La3Rh3Bi4 in I-43d by r2SCAN+rVV10 => reflectance (λ = 450 nm) 43 %, reflectance (λ = 550 nm) 41 %, reflectance (λ = 633 nm) 35 %, reflectance (λ = 650 nm) 35 %
SrBi2O6 in P63/mcm by DFT-r2SCAN => Bi 6s orbital occupancy per atom 1.0, occupied Bi 6s band center relative to the valence band maximum -8.35 eV, Bi 6p orbital occupancy per atom 1.1, occupied Bi 6p band center relative to the valence band maximum -3.51 eV, O 2p orbital occupancy per atom 5.0, occupied O 2p band center relative to the valence band maximum -1.60 eV
AlRu4Mn3 in Pmmm, No. 47 by DFT-r2SCAN => second-order elastic constant C11 312 GPa, second-order elastic constant C12 167 GPa, second-order elastic constant C13 163 GPa, second-order elastic constant C22 393 GPa, second-order elastic constant C23 74.1 GPa, second-order elastic constant C33 390 GPa
cubic tantalum nitride (100) grown on Cu2ZnGeTe4(001) by r2SCAN+rVV10 (remark: this method failed a lab check: work of separation) => interfacial work of separation 1.10 J/m2
YNiPdGe2 in I-4m2 by DFT-r2SCAN => electric field gradient V_zz at Y -0.79 ×10²¹ V/m², EFG asymmetry parameter η at the Y site 0.00, electric field gradient V_zz at Ni 0.57 ×10²¹ V/m², EFG asymmetry parameter η at the Ni site 0.00, Ni quadrupolar coupling constant C_Q (absolute value) 2.22 MHz, highest Ni NQR frequency 1.11 MHz
Fm-3m Ir(111) on P42/nmc HfO2(101) by r2SCAN+rVV10 (remark: this method failed a lab check: work of separation) => interfacial work of separation 1.55 J/m2
V2FeS4 in C2/m, No. 12 by DFT-r2SCAN => electric field gradient V_zz at Fe 6.17 ×10²¹ V/m², EFG asymmetry parameter η at the Fe site 0.94, electric field gradient V_zz at V -2.11 ×10²¹ V/m², EFG asymmetry parameter η at the V site 0.53, V quadrupolar coupling constant C_Q (absolute value) 2.65 MHz, highest V NQR frequency 0.552 MHz
Fe12GaSi3 in R-3m by DFT-r2SCAN (remark: elastically unstable) => second-order elastic constant C11 268 GPa, second-order elastic constant C12 154 GPa, second-order elastic constant C13 91.8 GPa, second-order elastic constant C33 320 GPa, second-order elastic constant C44 31.2 GPa, second-order elastic constant C14 67.2 GPa
CoLaSi in P4/nmm, No. 129, double counting: fixed, kelvin: 600 by r2SCAN+DMFT at 600 K with a fixed double counting => DMFT magnetic-ion character of the band-edge states (lesser of the two edge values, 0 if there is no gap or a broad band defines it) 0.00 %
LaLu0.75Sc0.25O3 in Pnma, No. 62, random substitutional alloy by DFT-r2SCAN => average Lu–O bond length 2.21 Å, average Sc–O bond length 2.13 Å
Si-B-O glass (cation ratio Si:B = 95:5) by r2SCAN with HSE06's shift (remark: a learned potential made the glass) => calculated Tauc-plot optical bandgap 8.222 eV, real part of the refractive index at 633 nm 1.462
Bi2MnCrO6 in P1 by r2SCAN+U => energy above hull (E_hull) 41 meV per atom, ρ 8.37 g/cm³, ΔH_f (incl. SOC) -1.665 eV atom⁻¹
NpYSrO6 in P-31c, No. 163 by r2SCAN shifted to the HSE06 gap => refractive index at 589 nm (E ⊥ c) 2.10, refractive index at 589 nm for light polarized along c 1.94
Ti2FeO5 in Cmcm, No. 63 by r2SCAN+U => single-axis rms displacement u_rms (Fe, 298 K) 0.077 Å, single-axis rms displacement u_rms (Ti, 298 K) 0.067 Å, single-axis rms displacement u_rms (O, 298 K) 0.083 Å
tantalum nitride (10-10) [P-6m2] grown on barium orthostannate (001) by r2SCAN+rVV10 => shortest film–substrate distance 2.40 Å, interface dipole 3.64 eV
In2Sr4N in I41/amd, No. 141 by DFT-PBEsol => density of states N(E) averaged over approximately E_F ± 0.4 eV 0.462 states/eV per atom